Simulation summary

crystal  theory  work of separation [J/m^2]  shortest interfacial contact distance [Å]  interface dipole Δ [eV]
P4̄m2 HgCdTe₂(100) [zincblende (110)]/Pmc2₁ ScAlN₂(100) [wurtzite (11-20)] stack  r2SCAN+rVV10  0.70  2.18  1.63